DFT results

1. Mg3PdRh2Sn3 (P-62m): r²SCAN palladium electric field gradient (V_zz) 9.57 ×10²¹ V/m², EFG asymmetry parameter η at the Pd site 0.00, magnitude of C_Q(Pd) 153 MHz, maximum palladium nuclear quadrupole resonance (NQR) frequency 45.8 MHz, tin electric field gradient (V_zz) 9.92 ×10²¹ V/m², EFG asymmetry parameter η at the Sn site 0.41